DFT results

Mg2CdAs2 (P3m1) was studied in r²SCAN shifted to the HSE06 gap, where its static index of refraction (electronic only) equals 3.38, its optical permittivity ε_opt equals 11.4, its refractive index at 589 nm equals 4.09, its birefringence Δn at long wavelengths equals 0.170, its birefringence value (Δn) at λ = 589 nm equals 0.401 and its direct absorption onset at α = 1 μm⁻¹ equals 1.13 eV. Na₂AsTe₂ (P2₁2₁2₁) was studied in r²SCAN+rVV10 shifted to the HSE06 gap, where its static index of refraction (electronic only) equals 2.75, its optical permittivity ε_opt equals 7.59, its refractive index at 589 nm equals 3.30, its birefringence Δn at long wavelengths equals 0.201, its birefringence value (Δn) at λ = 589 nm equals 0.515 and its direct absorption onset at α = 1 μm⁻¹ equals 1.76 eV.